DFT results

At the r2SCAN level, FePd2Ag [P4/mmm] shows a real part of the relative permittivity at 633 nm of -0.01 and an imaginary part of the relative permittivity at 633 nm of 22. At the r2SCAN level, Y2Al2SnSi [Amm2] shows a real part of the relative permittivity at 633 nm of 4.6 and an imaginary part of the relative permittivity at 633 nm of 23. At the r2SCAN level, Mn2Rh6B [Fm-3m] shows a real part of the relative permittivity at 633 nm of -11 and an imaginary part of the relative permittivity at 633 nm of 19. At the r2SCAN+rVV10 level, Ba4IrAuBr2 [P2/m] shows a real part of the relative permittivity at 633 nm of 5.6 and an imaginary part of the relative permittivity at 633 nm of 3.8. According to r2SCAN, Hf2TiPd2Al5 [P4/mbm] has a real part of the relative permittivity at 633 nm of -1.1 and an imaginary part of the relative permittivity at 633 nm of 22. According to r2SCAN, La4In [I4/m] has a real part of the relative permittivity at 633 nm of -13 and an imaginary part of the relative permittivity at 633 nm of 25. According to r2SCAN, Zr3Ti3SiAs2 [P-62m] has a real part of the relative permittivity at 633 nm of -7.4 and an imaginary part of the relative permittivity at 633 nm of 25. According to r2SCAN, LuRh [Pm-3m] has a real part of the relative permittivity at 633 nm of -6.1 and an imaginary part of the relative permittivity at 633 nm of 10.